DFT results

Q: What does DFT-LDA give for Ca1 Ga2 Ni2 (I4/mmm, no. 139)?
A: The cell volume V is 155.1 Å³ and the number of atoms in the cell is 10.

Q: What does LAK give for KHgCl3 (Pm-3m)?
A: The cell volume V is 151.3 Å³ and the number of atoms in the cell is 5.

Task: estimate the r2SCAN+rVV10 result for CuInAsO5 (Pbam).
Answer: cell volume V (32 atoms) 344.6 Å³ and volume per atom 10.77 Å³

Task: estimate the GGA-PBEsol result for ordered Zr0.5Hf0.5Se2 (P-4m2, no. 115).
Answer: cell volume V 139.8 Å³ and number of atoms in the cell 6

Q: What does revPBE give for inyoite (CaB3O3(OH)5·4H2O) (remark: it relaxed far from the starting structure)?
A: The cell volume V is 1099 Å³ and the number of formula units Z is 4.

Task: estimate the DFT-LDA result for AuAlC2O6 (R-3).
Answer: cell volume V (hexagonal axes, 30 atoms) 298.6 Å³

Q: What does GGA-PBEsol give for B2 ScCu?
A: The cell volume V (Z = 1) is 32.96 Å³.

Q: What does GGA-PBEsol give for Co2 Fe1 Ga1 (Fm-3m, no. 225)?
A: The cell volume V (Z = 4) is 179.1 Å³.

Task: estimate the HSEsol result for Ag3P11 (Cm).
Answer: cell volume V (28 atoms) 558.0 Å³

Q: What does r2SCAN meta-GGA give for Cu1 Rh1 S4 Sn1 (Imma, no. 74)?
A: The cell volume V (Z = 4) is 522.8 Å³.

Task: estimate the r2SCAN+D3(BJ)-ATM result for Ba1 Ca1 Hf2 O6 (I-42m, no. 121).
Answer: cell volume V (20 atoms) 272.8 Å³ and volume per atom 13.64 Å³

Q: What does HSE06 hybrid DFT give for Be1 P2 Sr2 (Cmc2_1, no. 36)?
A: The cell volume V is 493.2 Å³ and the number of formula units Z is 4.

Task: estimate the HSE06+D3 result for magnesium thioindate (MgIn2S4) (R-3m, no. 166).
Answer: cell volume V (hexagonal axes) 502.0 Å³, number of formula units Z 3 and volume per atom 23.90 Å³

Task: estimate the GGA-PBEsol result for Be1 Cd1 Se2 (Pmn2_1, no. 31).
Answer: cell volume V 174.0 Å³, number of atoms in the cell 8 and volume per atom 21.75 Å³

Task: estimate the MACE-MPA-0 (machine-learned potential) result for Cl1 Mg1 Ni1 P1 (I-4m2, no. 119).
Answer: cell volume V (Z = 4) 293.3 Å³ and volume per atom 18.33 Å³

Task: estimate the MACE-MPA-0+D3(BJ) (machine-learned potential) result for C4H10NO5Re (Pca2_1, no. 29).
Answer: cell volume V (84 atoms) 826.6 Å³

Task: estimate the r2SCAN meta-GGA result for Be3 Co1 (I4/mmm, no. 139).
Answer: cell volume V 133.0 Å³, number of formula units Z 4 and volume per atom 8.310 Å³

Q: What does CHGNet 0.3.0+D3(BJ) (machine-learned potential) give for Ca2 Cd1 O6 W1 (R3, no. 146)?
A: The cell volume V (hexagonal axes) is 402.2 Å³ and the number of formula units Z is 3.

Q: What does r2SCAN meta-GGA give for monoclinic hafnium dioxide?
A: The cell volume V (Z = 4) is 138.4 Å³.

Task: estimate the GGA-PBEsol result for Hf1 Sn2 Ta2 Zr1 (Fmm2, no. 42).
Answer: cell volume V 491.9 Å³ and number of atoms in the cell 24

Task: estimate the r2SCAN+U result for Li1 O6 Si2 Ti1 (C2/c, no. 15).
Answer: cell volume V (Z = 4) 428.4 Å³

Q: What does PET-MAD-S 1.6 (machine-learned potential) give for rubidium tetrachloropalladate(II) (Rb2PdCl4) (P4/mmm, no. 123)?
A: The cell volume V (7 atoms) is 226.7 Å³ and the volume per atom is 32.38 Å³.

Task: estimate the PET-OMat-S (machine-learned potential) result for Sc2InGaN4 (Pmmm).
Answer: cell volume V 92.41 Å³, number of formula units Z 1 and volume per atom 11.55 Å³

Task: estimate the r2SCAN+D3(BJ)+SOC result for C3 Hf1 Nb1 Ta1 (I4mm, no. 107).
Answer: cell volume V 137.3 Å³ and number of atoms in the cell 12

Task: estimate the r2SCAN+U result for Fe1 Ga4 Na1 O8 (Cm, no. 8).
Answer: cell volume V 1490 Å³ and number of atoms in the cell 140

Task: estimate the r2SCAN meta-GGA result for Cu2 Mn1 Ni1 (I-4m2, no. 119).
Answer: cell volume V (Z = 2) 94.32 Å³

Task: estimate the MACE-MPA-0+D3(BJ) (machine-learned potential) result for Al5NP4 (I-4).
Answer: cell volume V 354.1 Å³ and number of formula units Z 2

Q: What does r2SCAN+D3(BJ) give for S4 Se2 Sn1 Ta2 (P3m1, no. 156)?
A: The cell volume V (Z = 1) is 197.0 Å³.

Task: estimate the r2SCAN meta-GGA result for C1 Ti1 Zr1 (C2/m, no. 12).
Answer: cell volume V (12 atoms) 182.9 Å³ and volume per atom 15.24 Å³

Task: estimate the r2SCAN meta-GGA result for As2 In5 N2 P1 (R3m, no. 160).
Answer: cell volume V (hexagonal axes, 30 atoms) 670.3 Å³

Task: estimate the GGA-PBEsol result for Na6H2ClF3 (Cm).
Answer: cell volume V 348.3 Å³ and number of formula units Z 2

Q: What does r2SCAN meta-GGA give for ordered In0.2Ga0.8N (Imm2, no. 44)?
A: The cell volume V is 243.8 Å³, the number of atoms in the cell is 20 and the volume per atom is 12.19 Å³.